Computed values

At the r2SCAN level, Cr<sub>4</sub>GaGeN<sub>2</sub> (P-6m2, hexagonal) shows a ⟨V<sub>Bader</sub>⟩(Cr) of 9.7 Å3, a ⟨V<sub>Bader</sub>⟩(Ga) of 17.4 Å3, a ⟨V<sub>Bader</sub>⟩(Ge) of 17.4 Å3 and a ⟨V<sub>Bader</sub>⟩(N) of 10.0 Å3. At the r2SCAN level, In<sub>2</sub>Ti (P4/mmm, tetragonal) shows a ⟨V<sub>Bader</sub>⟩(Ti) of 14.2 Å3 and a ⟨V<sub>Bader</sub>⟩(In) of 25.7 Å3. According to r2SCAN, Al<sub>3</sub>Au<sub>4</sub>MgY<sub>2</sub> (P-4m2, tetragonal) has a ⟨V<sub>Bader</sub>⟩(Y) of 16.9 Å3, a ⟨V<sub>Bader</sub>⟩(Mg) of 5.9 Å3, a ⟨V<sub>Bader</sub>⟩(Au) of 33.2 Å3 and a ⟨V<sub>Bader</sub>⟩(Al) of 9.1 Å3. According to r2SCAN, TiCr2AlC2 (P63/mmc) has a ⟨V<sub>Bader</sub>⟩(Ti) of 7.6 Å3, a ⟨V<sub>Bader</sub>⟩(Cr) of 11.1 Å3, a ⟨V<sub>Bader</sub>⟩(Al) of 15.3 Å3 and a ⟨V<sub>Bader</sub>⟩(C) of 10.8 Å3. At the r2SCAN+rVV10 level, STeZr (R3m, rhombohedral) shows a ⟨V<sub>Bader</sub>⟩(Zr) of 13.7 Å3, a ⟨V<sub>Bader</sub>⟩(Te) of 38.6 Å3 and a ⟨V<sub>Bader</sub>⟩(S) of 30.2 Å3. According to r2SCAN, TaCuZn (I4mm) has a ⟨V<sub>Bader</sub>⟩(Ta) of 15.9 Å3, a ⟨V<sub>Bader</sub>⟩(Cu) of 13.5 Å3 and a ⟨V<sub>Bader</sub>⟩(Zn) of 13.5 Å3. According to r2SCAN+U, MnO<sub>3</sub>Ti (C2/m, monoclinic) has a ⟨V<sub>Bader</sub>⟩(Mn) of 11.2 Å3, a ⟨V<sub>Bader</sub>⟩(Ti) of 7.4 Å3 and a ⟨V<sub>Bader</sub>⟩(O) of 13.4 Å3. At the r2SCAN+U level, BiMn<sub>2</sub>O<sub>6</sub>Sn (P1, triclinic) shows a ⟨V<sub>Bader</sub>⟩(Bi) of 17.5 Å3, a ⟨V<sub>Bader</sub>⟩(Mn) of 9.3 Å3, a ⟨V<sub>Bader</sub>⟩(Sn) of 10.5 Å3 and a ⟨V<sub>Bader</sub>⟩(O) of 13.3 Å3. At the r2SCAN+rVV10 level, Cs<sub>2</sub>Sb<sub>2</sub>Zr (Ibam, orthorhombic) shows a ⟨V<sub>Bader</sub>⟩(Cs) of 44.6 Å3, a ⟨V<sub>Bader</sub>⟩(Zr) of 19.0 Å3 and a ⟨V<sub>Bader</sub>⟩(Sb) of 61.1 Å3. At the r2SCAN level, Al<sub>2</sub>SrZn (Cmcm, orthorhombic) shows a ⟨V<sub>Bader</sub>⟩(Sr) of 21.0 Å3, a ⟨V<sub>Bader</sub>⟩(Zn) of 26.6 Å3 and a ⟨V<sub>Bader</sub>⟩(Al) of 21.7 Å3. According to r2SCAN, CrGa (R-3m, rhombohedral) has a ⟨V<sub>Bader</sub>⟩(Cr) of 12.7 Å3 and a ⟨V<sub>Bader</sub>⟩(Ga) of 17.1 Å3. According to r2SCAN, type-IV clathrate Si (P6/mmm, hexagonal) has a ⟨V<sub>Bader</sub>⟩(Si) of 22.1 Å3. According to r2SCAN, In<sub>2</sub>PdPt<sub>8</sub> (Immm, orthorhombic) has a ⟨V<sub>Bader</sub>⟩(Pd) of 13.7 Å3, a ⟨V<sub>Bader</sub>⟩(Pt) of 17.6 Å3 and a ⟨V<sub>Bader</sub>⟩(In) of 14.7 Å3. At the r2SCAN+rVV10 level, Cs<sub>2</sub>SSeSiTe (C2/m, monoclinic) shows a ⟨V<sub>Bader</sub>⟩(Cs) of 40.4 Å3, a ⟨V<sub>Bader</sub>⟩(Si) of 9.7 Å3, a ⟨V<sub>Bader</sub>⟩(Te) of 53.9 Å3, a ⟨V<sub>Bader</sub>⟩(Se) of 45.3 Å3 and a ⟨V<sub>Bader</sub>⟩(S) of 35.4 Å3. According to r2SCAN, GeIrMg (P4/nmm, tetragonal) has a ⟨V<sub>Bader</sub>⟩(Mg) of 6.2 Å3, a ⟨V<sub>Bader</sub>⟩(Ir) of 21.7 Å3 and a ⟨V<sub>Bader</sub>⟩(Ge) of 23.5 Å3. At the r2SCAN level, F<sub>8</sub>KNp (P4/nmm, tetragonal) shows a ⟨V<sub>Bader</sub>⟩(K) of 19.9 Å3, a ⟨V<sub>Bader</sub>⟩(Np) of 12.1 Å3 and a ⟨V<sub>Bader</sub>⟩(F) of 14.2 Å3. According to r2SCAN, CaNi2Si (P63/mmc) has a ⟨V<sub>Bader</sub>⟩(Ca) of 14.3 Å3, a ⟨V<sub>Bader</sub>⟩(Ni) of 16.9 Å3 and a ⟨V<sub>Bader</sub>⟩(Si) of 18.8 Å3. At the r2SCAN level, Ca<sub>12</sub>FKO<sub>26</sub>S<sub>2</sub>Si<sub>4</sub> (R-3m, rhombohedral) shows a ⟨V<sub>Bader</sub>⟩(K) of 20.3 Å3, a ⟨V<sub>Bader</sub>⟩(Ca) of 11.8 Å3, a ⟨V<sub>Bader</sub>⟩(Si) of 2.8 Å3, a ⟨V<sub>Bader</sub>⟩(S) of 3.5 Å3, a ⟨V<sub>Bader</sub>⟩(O) of 16.1 Å3 and a ⟨V<sub>Bader</sub>⟩(F) of 10.7 Å3. At the r2SCAN+rVV10 level, C<sub>16</sub>H<sub>24</sub>N<sub>6</sub>O<sub>8</sub> (P-1, triclinic) shows a ⟨V<sub>Bader</sub>⟩(C) of 7.9 Å3, a ⟨V<sub>Bader</sub>⟩(H) of 4.7 Å3, a ⟨V<sub>Bader</sub>⟩(O) of 16.7 Å3 and a ⟨V<sub>Bader</sub>⟩(N) of 12.9 Å3. According to r2SCAN, Au<sub>9</sub>SrZn<sub>2</sub> (I4<sub>1</sub>/amd, tetragonal) has a ⟨V<sub>Bader</sub>⟩(Sr) of 18.9 Å3, a ⟨V<sub>Bader</sub>⟩(Au) of 20.5 Å3 and a ⟨V<sub>Bader</sub>⟩(Zn) of 11.7 Å3. At the r2SCAN level, BiRhTe (P2<sub>1</sub>/c, monoclinic) shows a ⟨V<sub>Bader</sub>⟩(Bi) of 26.3 Å3, a ⟨V<sub>Bader</sub>⟩(Rh) of 19.3 Å3 and a ⟨V<sub>Bader</sub>⟩(Te) of 28.0 Å3. According to r2SCAN+rVV10, AgBaNbS<sub>4</sub> (P2<sub>1</sub>/m, monoclinic) has a ⟨V<sub>Bader</sub>⟩(Ag) of 20.5 Å3, a ⟨V<sub>Bader</sub>⟩(Ba) of 27.2 Å3, a ⟨V<sub>Bader</sub>⟩(Nb) of 13.6 Å3 and a ⟨V<sub>Bader</sub>⟩(S) of 29.4 Å3. At the r2SCAN level, La3PrZr4O14 (R-3m) shows a ⟨V<sub>Bader</sub>⟩(La) of 18.2 Å3, a ⟨V<sub>Bader</sub>⟩(Pr) of 17.2 Å3, a ⟨V<sub>Bader</sub>⟩(Zr) of 10.2 Å3 and a ⟨V<sub>Bader</sub>⟩(O) of 14.5 Å3. According to r2SCAN+U, VSbO2 (C2/m) has a ⟨V<sub>Bader</sub>⟩(V) of 8.6 Å3, a ⟨V<sub>Bader</sub>⟩(Sb) of 21.7 Å3 and a ⟨V<sub>Bader</sub>⟩(O) of 12.5 Å3. According to r2SCAN, Pd4Au2Bi3 (C2/m) has a ⟨V<sub>Bader</sub>⟩(Pd) of 17.9 Å3, a ⟨V<sub>Bader</sub>⟩(Au) of 22.0 Å3 and a ⟨V<sub>Bader</sub>⟩(Bi) of 22.2 Å3. According to r2SCAN, KNpO<sub>5</sub>Zn (C2/c, monoclinic) has a ⟨V<sub>Bader</sub>⟩(K) of 19.3 Å3, a ⟨V<sub>Bader</sub>⟩(Zn) of 11.6 Å3, a ⟨V<sub>Bader</sub>⟩(Np) of 13.3 Å3 and a ⟨V<sub>Bader</sub>⟩(O) of 16.3 Å3. According to r2SCAN, Ga<sub>3</sub>Pd<sub>12</sub>Sn (P4/mmm, tetragonal) has a ⟨V<sub>Bader</sub>⟩(Pd) of 15.7 Å3, a ⟨V<sub>Bader</sub>⟩(Ga) of 12.0 Å3 and a ⟨V<sub>Bader</sub>⟩(Sn) of 15.2 Å3. At the r2SCAN level, BiFO (Pbcm, orthorhombic) shows a ⟨V<sub>Bader</sub>⟩(Bi) of 18.1 Å3, a ⟨V<sub>Bader</sub>⟩(O) of 11.3 Å3 and a ⟨V<sub>Bader</sub>⟩(F) of 14.9 Å3. According to r2SCAN+rVV10, SSe<sub>2</sub>Tl<sub>6</sub> (C2/m, monoclinic) has a ⟨V<sub>Bader</sub>⟩(Tl) of 30.0 Å3, a ⟨V<sub>Bader</sub>⟩(Se) of 31.8 Å3 and a ⟨V<sub>Bader</sub>⟩(S) of 27.8 Å3. According to r2SCAN, Ag<sub>2</sub>RuY<sub>3</sub> (P4/mmm, tetragonal) has a ⟨V<sub>Bader</sub>⟩(Y) of 16.2 Å3, a ⟨V<sub>Bader</sub>⟩(Ru) of 27.8 Å3 and a ⟨V<sub>Bader</sub>⟩(Ag) of 28.8 Å3. According to r2SCAN+rVV10, Br<sub>2</sub>Cs<sub>3</sub>I (P-3m1, trigonal) has a ⟨V<sub>Bader</sub>⟩(Cs) of 41.5 Å3, a ⟨V<sub>Bader</sub>⟩(I) of 62.9 Å3 and a ⟨V<sub>Bader</sub>⟩(Br) of 49.1 Å3. According to r2SCAN+U, CaCuF<sub>6</sub>Ni (P4<sub>2</sub>nm, tetragonal) has a ⟨V<sub>Bader</sub>⟩(Ca) of 11.5 Å3, a ⟨V<sub>Bader</sub>⟩(Cu) of 9.0 Å3, a ⟨V<sub>Bader</sub>⟩(Ni) of 9.0 Å3 and a ⟨V<sub>Bader</sub>⟩(F) of 13.9 Å3.